First-principles data

1. Ba2CdTe3 in Pnma, orthorhombic: r2SCAN+rVV10 shifted to the HSE06 gap refractive index at long wavelengths 2.56, electronic permittivity 6.54, refractive index at 589 nm 2.83, birefringence at long wavelengths 0.007, birefringence at 589 nm 0.009, onset of direct absorption at 1 per μm 2.37 eV
2. KNiInCl6 in P312, trigonal: r2SCAN+U+rVV10 shifted to the HSE06 gap refractive index at long wavelengths 1.73, electronic permittivity 2.98, refractive index at 589 nm 1.75, birefringence at long wavelengths 0.026, birefringence at 589 nm 0.030, Abbe number 38
3. BaSr2MgSi2O8 in P-3m1, trigonal: r2SCAN shifted to the HSE06 gap refractive index at long wavelengths 1.74, electronic permittivity 3.04, refractive index at 589 nm 1.76, birefringence at long wavelengths 0.033, birefringence at 589 nm 0.035, Abbe number 62
4. Cm5Tc2O12 in C2/m, monoclinic: r2SCAN shifted to the HSE06 gap refractive index at long wavelengths 2.73, electronic permittivity 7.44, refractive index at 589 nm 2.31, birefringence at long wavelengths 0.754, birefringence at 589 nm 0.527, onset of direct absorption at 1 per μm 1.21 eV
5. Sc2TiTe4 in C2/m, monoclinic: r2SCAN+rVV10 shifted to the HSE06 gap refractive index at long wavelengths 3.66, electronic permittivity 13.4, refractive index at 589 nm 3.19, birefringence at long wavelengths 0.618, birefringence at 589 nm 0.495, onset of direct absorption at 1 per μm 1.06 eV
6. CaFe2SnO6 in R3, rhombohedral: r2SCAN+U shifted to the HSE06 gap refractive index at long wavelengths 2.12, electronic permittivity 4.48, refractive index at 589 nm 2.20, birefringence at long wavelengths 0.057, birefringence at 589 nm 0.063, Abbe number 17
7. Th(CO3)2 in C2/c, monoclinic: r2SCAN shifted to the HSE06 gap refractive index at long wavelengths 1.77, electronic permittivity 3.13, refractive index at 589 nm 1.79, birefringence at long wavelengths 0.144, birefringence at 589 nm 0.150, Abbe number 55
8. agricolaite (K4UO2(CO3)3): r2SCAN shifted to the HSE06 gap refractive index at long wavelengths 1.63, electronic permittivity 2.66, refractive index at 589 nm 1.65, birefringence at long wavelengths 0.097, birefringence at 589 nm 0.110, Abbe number 38
9. LiLa2ReO6 in P2_1/c, monoclinic: r2SCAN shifted to the HSE06 gap refractive index at long wavelengths 2.31, electronic permittivity 5.31, refractive index at 589 nm 2.03, birefringence at long wavelengths 0.117, birefringence at 589 nm 0.672, onset of direct absorption at 1 per μm 1.65 eV
10. AgMgF6 in P-31c, trigonal: r2SCAN shifted to the HSE06 gap refractive index at long wavelengths 1.96, electronic permittivity 3.84, refractive index at 589 nm 2.24, birefringence at long wavelengths 0.068, birefringence at 589 nm 0.234, onset of direct absorption at 1 per μm 2.14 eV
11. HgThF6 in Fm-3m, cubic: r2SCAN shifted to the HSE06 gap refractive index at long wavelengths 1.43, electronic permittivity 2.05, refractive index at 589 nm 1.44, Abbe number 58, onset of direct absorption at 1 per μm 6.21 eV, theoretical onset above band gap 0.51 eV
12. Li2MgSnCl6 in R3: r2SCAN shifted to the HSE06 gap refractive index at long wavelengths 1.89, electronic permittivity 3.56, refractive index at 589 nm 1.94, birefringence at long wavelengths 0.014, birefringence at 589 nm 0.013, Abbe number 23
13. BaAcPuO6 in P-31c, trigonal: r2SCAN shifted to the HSE06 gap refractive index at long wavelengths 2.06, electronic permittivity 4.25, refractive index at 589 nm 2.15, birefringence at long wavelengths 0.156, birefringence at 589 nm 0.176, Abbe number 14
14. MnCr2F8 in I-42m: r2SCAN+U shifted to the HSE06 gap refractive index at long wavelengths 1.63, electronic permittivity 2.67, refractive index at 589 nm 1.66, birefringence at long wavelengths 0.012, birefringence at 589 nm 0.014, Abbe number 37
15. CoGaAlS4 in P4_122, tetragonal: r2SCAN shifted to the HSE06 gap refractive index at long wavelengths 2.59, electronic permittivity 6.72, refractive index at 589 nm 2.85, birefringence at long wavelengths 0.062, birefringence at 589 nm 0.202, onset of direct absorption at 1 per μm 2.28 eV
16. Li2VTeO6 in Pnn2, orthorhombic: r2SCAN shifted to the HSE06 gap refractive index at long wavelengths 2.05, electronic permittivity 4.22, refractive index at 589 nm 2.15, birefringence at long wavelengths 0.151, birefringence at 589 nm 0.170, onset of direct absorption at 1 per μm 2.61 eV
17. Ba4SnS5 in I4, tetragonal: r2SCAN+rVV10 shifted to the HSE06 gap refractive index at long wavelengths 2.31, electronic permittivity 5.33, refractive index at 589 nm 2.47, birefringence at long wavelengths 0.027, birefringence at 589 nm 0.008, onset of direct absorption at 1 per μm 3.16 eV
18. CuAuBr4 in C2/c: r2SCAN+rVV10 shifted to the HSE06 gap refractive index at long wavelengths 2.97, electronic permittivity 8.79, refractive index at 589 nm 1.63, birefringence at long wavelengths 0.985, birefringence at 589 nm 1.193, onset of direct absorption at 1 per μm 0.98 eV
19. elpasolite K2NaScF6 in Fm-3m, cubic: r2SCAN shifted to the HSE06 gap refractive index at long wavelengths 1.43, electronic permittivity 2.04, refractive index at 589 nm 1.43, Abbe number 89, onset of direct absorption at 1 per μm 9.25 eV, theoretical onset above band gap 0.08 eV
20. CsRb(O2)Cl in Cm, monoclinic: r2SCAN+rVV10 shifted to the HSE06 gap refractive index at long wavelengths 1.53, electronic permittivity 2.34, refractive index at 589 nm 1.54, birefringence at long wavelengths 0.090, birefringence at 589 nm 0.096, onset of direct absorption at 1 per μm 5.09 eV
21. Cs2Li2PbBr6 in C2/m, monoclinic: r2SCAN+rVV10 shifted to the HSE06 gap refractive index at long wavelengths 1.79, electronic permittivity 3.21, refractive index at 589 nm 1.84, birefringence at long wavelengths 0.039, birefringence at 589 nm 0.046, Abbe number 23
22. C11H15N5S in P-1, triclinic: r2SCAN+rVV10 shifted to the HSE06 gap refractive index at long wavelengths 1.76, electronic permittivity 3.09, refractive index at 589 nm 1.79, birefringence at long wavelengths 0.274, birefringence at 589 nm 0.303, Abbe number 29
23. Rb3Ac3NpS8 in R-3m: r2SCAN+rVV10 shifted to the HSE06 gap refractive index at long wavelengths 2.00, electronic permittivity 4.01, refractive index at 589 nm 2.07, birefringence at long wavelengths 0.118, birefringence at 589 nm 0.141, Abbe number 19
24. Cu2Mn(PO4)2 in P1, triclinic: r2SCAN+U shifted to the HSE06 gap refractive index at long wavelengths 1.86, electronic permittivity 3.47, refractive index at 589 nm 1.97, birefringence at long wavelengths 0.225, birefringence at 589 nm 0.361, Abbe number 5.9